Computed values

With DFT (r2SCAN), we obtain for AlHf4N3 (P63/mmc) a bandwidth of hyperbolic dispersion of 0.00 eV, a chroma of 5, a CIE L* of 84, a redness (a*) of -4, a b* of 3 and a minimum plasma frequency over polarization directions of 2.91 eV. Calculations on KNa2CrH6 (P21/c) with DFT (r2SCAN) yield a cell volume per atom of 12.8 Å³ per atom.